First-principles data

According to DFT-r2SCAN, monoclinic N3 Np1 Pu1 (C2/m) has a local magnetic moment on Np of 1.77 μ_B and a local magnetic moment on Pu of 3.74 μ_B.
At the r2SCAN+U level, SrCu(OH)4·H2O (P2/c) shows a local magnetic moment on Cu of 0.69 μ_B.
At the r2SCAN+rVV10 level, orthorhombic Cl7 Pu2 Tl2 (Cmmm) shows a local magnetic moment on Pu of 5.13 μ_B.
At the r2SCAN+rVV10 level, monoclinic Cl6 Np1 Y1 (C2) shows a local magnetic moment on Np of 3.68 μ_B.
According to r2SCAN+U, CrV2O6 (C2/m) has a local magnetic moment on Cr of 2.55 μ_B and a local magnetic moment on V of 0.44 μ_B.
According to r2SCAN+rVV10, orthorhombic Ag1 Ba1 Ce1 Se3 (Cmcm) has a local magnetic moment on Ce of 1.01 μ_B.
At the DFT-r2SCAN level, cubic Al2 La5 Rh3 (I213) shows a local magnetic moment on Rh of 0.04 μ_B.
At the DFT-r2SCAN level, Mn2CoPt (P4/mmm) shows a local magnetic moment on Mn of 3.59 μ_B, a local magnetic moment on Co of 1.57 μ_B and a local magnetic moment on Pt of 0.40 μ_B.